Calculated properties

orthorhombic Ba1 Ca2 Ga4 [#71] / r2SCAN / states at the Fermi level: 0.61 per eV per atom
rhombohedral Cd1 Ga1 S1 Sb1 [#160], S vacancy, in the growth environment that most promotes this defect / r2SCAN+rVV10 with HSE06 band edges / formation energy with Fermi level at valence band top (charge +2): 1.81 eV / formation energy with Fermi level at valence band top (charge +1): 1.90 eV / formation energy with Fermi level at valence band top (charge 0): 1.33 eV / formation energy with Fermi level at valence band top (charge -1): 2.20 eV / formation energy with Fermi level at valence band top (charge -2): 3.09 eV
WGe2 [I4/mmm] / HSE06 / theoretical band gap: 0.00 eV
CaScCu2Si2 [P-3m1], on the lattice of CaScCu2Ge2 / MACE-MPA-0 (machine-learned potential) (remark: without LO-TO splitting) / top optical phonon: 261 cm-1
Ti5Mo6Cu [Immm] / PBEsol / volume: 15.0 Å³/atom
triclinic S1 Se2 [#1], holes / r2SCAN + SOC (remark: The undoped crystal's own electrons and holes change the coefficient by 10 μV/K or more up to 10¹⁸ per cm³ at 900 K, and the second set's often at heavier doping and lower temperature too. Those values hang on the gap, and on giving electrons and holes the same relaxation time. r2SCAN usually makes a gap too narrow. HSE06 gives these bands a gap of 1.95 eV) / highest power factor over relaxation time (300 K): 14 ×10¹⁰ W/(m K² s) / highest power factor over relaxation time (600 K): 28 ×10¹⁰ W/(m K² s) / highest power factor over relaxation time (900 K): 35 ×10¹⁰ W/(m K² s)
P63/mmc ScAl3C3(0001) on C2/m NiPS3(001) / r2SCAN+rVV10 / work of separation: 1.25 J/m² / shortest distance across: 2.69 Å
monoclinic Fr1 H1 S3 [#4] / r2SCAN+rVV10 / mean electron mass: 1.20 m_e
orthorhombic DyBCO [#47], (010) slab, top layer Ba₂DyO₃, then Cu₃O₄ / r2SCAN / work function: 2.30 eV
monoclinic At1 Ba1 Ni1 O6 [#5] / r2SCAN+U shifted to the HSE06 gap / refractive index at long wavelengths: 2.12 / electronic permittivity: 4.47 / refractive index at 589 nm: 2.33 / birefringence at long wavelengths: 0.234 / birefringence at 589 nm: 0.335 / onset of direct absorption at 1 per μm: 2.21 eV
rhombohedral C2 Nb1 Ta1 [#166] / PBEsol+DMFT at 600 K with a fixed double counting / magnetic ions' share of the states at the poorer edge of the gap by DMFT, taken as 0 if there is no gap or a wide band sets it: 0.00 %
monoclinic Na3 Np1 Se6 V2 [#12] / r2SCAN / theoretical band gap with spin-orbit coupling: 0.00 eV
tetragonal Cu2 Ge2 Tm1 [#139], Cuᵢ diffusion, path: the easiest / r2SCAN on a learned potential's paths / migration barrier: 0.29 eV
monoclinic O6 Pb1 Rh2 Ti1 [#12] / r2SCAN / volume: 13.9 Å³/atom
monoclinic lithium tartrate [#5] / r2SCAN+rVV10 / energy above hull: 131 meV/atom / cohesive energy: 4.96 eV/atom / density: 1.88 g/cm³
rhombohedral B12 Br1 Cs3 H12 [#166] / r2SCAN / nearest neighbours (B–H): 1.20 Å / nearest neighbours (Cs–H): 3.11 Å / nearest neighbours (H–Br): 3.52 Å